Computed values

## HfTe$_{3}$Se [#40]
r2SCAN meta-GGA results
cell volume: 610.9 Å³
number of formula units Z: 4
volume per atom: 30.55 Å³

## WTa$_{2}$N$_{3}$ [#174]
DFT-LDA results
cell volume (Z = 1): 65.11 Å³

## GaHf$_{2}$C [#160]
DFT (PBEsol) results
cell volume (hexagonal axes): 191.4 Å³
number of formula units Z: 3

## Ga$_{2}$PSe [#186]
r²SCAN+rVV10 results
cell volume: 356.6 Å³
number of formula units Z: 4
volume per atom: 22.29 Å³

## MnLiO$_{2}$ [#74]
r²SCAN+U results
cell volume (Z = 8): 281.9 Å³

## Cu$_{4}$Br$_{3}$Cl [#215]
DFT (PBE) results
cell volume: 180.5 Å³
number of formula units Z: 1

## Mo2IrRh [I4/mmm]
optPBE-vdW results
cell volume: 120.1 Å³
number of atoms in the cell: 8

## AgZn2InPo4 [I-4]
r2SCAN meta-GGA results
cell volume: 550.1 Å³
number of atoms in the cell: 16

## Au$_{5}$Ta [#189]
EAM (force field) results
cell volume (6 atoms): 105.0 Å³

## MoW$_{7}$ [#115]
GFN1-xTB (tight binding) results
cell volume: 142.4 Å³
number of atoms in the cell: 8

## SiO$_{2}$ [#180]
non-SCC DFTB (tight binding) results
cell volume: 117.2 Å³
number of atoms in the cell: 9
volume per atom: 13.02 Å³

## InAgPdHf [#216]
r2SCAN meta-GGA results
cell volume: 290.8 Å³
number of atoms in the cell: 16

## ZnCuBa$_{2}$O$_{4}$ [#123]
DFT (PBEsol) results
cell volume (Z = 1): 136.3 Å³
volume per atom: 17.03 Å³

## ZnLiPdCa [#160]
r²SCAN+SOC results
cell volume (hexagonal axes, 12 atoms): 244.6 Å³

## Ag$_{2}$BaSe$_{2}$ [#164]
SevenNet-l3i5 (machine-learned potential) results
cell volume (5 atoms): 137.6 Å³

## Zn$_{3}$Pt$_{3}$Sc$_{2}$Zr [#38]
DFT (PBEsol) results
cell volume (Z = 2): 304.1 Å³

## Bi$_{3}$Zr$_{5}$S [#193]
r2SCAN meta-GGA results
cell volume (Z = 2): 398.5 Å³

## LaRbSe$_{2}$ [#166]
r²SCAN+rVV10 results
cell volume (hexagonal axes, 12 atoms): 404.9 Å³

## Pt2GeSn [Pmmn]
DFT (PBEsol) results
cell volume: 147.4 Å³
number of formula units Z: 2
volume per atom: 18.42 Å³

## chalcopyrite CdGeAs$_{2}$ [#122]
HSE06+D3 results
cell volume: 388.0 Å³
number of atoms in the cell: 16

## ScKAsF [#123]
r²SCAN+rVV10 results
cell volume (Z = 1): 86.12 Å³

## Al$_{2}$YLaO$_{6}$ [#155]
PET-MAD-S 1.6+D3(BJ) (machine-learned potential) results
cell volume (hexagonal axes): 312.3 Å³
number of atoms in the cell: 30

## Pt$_{2}$Th [#62]
DFT (PBE) results
cell volume (Z = 4): 256.8 Å³

## NbSc$_{4}$Sr$_{2}$Ba$_{3}$O$_{13}$ [#123]
r2SCAN meta-GGA results
cell volume (69 atoms): 1005 Å³

## Zn$_{3}$Ni$_{3}$La$_{2}$Si$_{3}$ [#189]
DFT (PBE) results
cell volume (11 atoms): 192.3 Å³
volume per atom: 17.48 Å³

## GaSc$_{7}$N$_{8}$ [#187]
DFT (PBEsol) results
cell volume: 207.0 Å³
number of formula units Z: 1

## ZrN [#194]
r2SCAN meta-GGA results
cell volume (Z = 4): 96.64 Å³

## Er$_{2}$Ba$_{3}$P$_{4}$S$_{16}$ [#60]
vdW-DF-cx results
cell volume (Z = 4): 2398 Å³

## monoclinic CsH$_{2}$PO$_{4}$ [#11]
r2SCAN meta-GGA results
cell volume (16 atoms): 232.2 Å³

## PbSr$_{3}$S$_{4}$ [#47]
DFT (PBEsol) results
cell volume (8 atoms): 211.5 Å³

## AcMgGeBr [#166]
HSE06+D3(BJ) results
cell volume (hexagonal axes): 705.7 Å³
number of formula units Z: 6

## In$_{3}$Au$_{2}$ [#164]
r2SCAN meta-GGA results
cell volume: 116.3 Å³
number of formula units Z: 1